compound; space group; case; theory; net magnetic moment μ [Bohr magnetons per atom]
Y3InO; I4/mmm; -; r2SCAN meta-GGA; 0.1
Sr2LaFe3O9; P-3m1; under biaxial strain of -0.5% in the (0001) plane; HSE06 hybrid DFT; 0.9
Ra4US6; R-3c; -; r2SCAN+rVV10; 0.2
Sc11Pt4In9; Cmmm; -; r2SCAN meta-GGA; 0.0